Computed values

## Ba₁₂GaSi₃S₂₀ [Pm, No. 6]
r2SCAN+rVV10 results
electric field gradient V_zz at Ga: -3.53 ×10²¹ V/m²
EFG asymmetry (Ga): 0.70
Ga quadrupolar coupling magnitude: 14.6 MHz
highest nuclear quadrupole resonance frequency of gallium: 7.87 MHz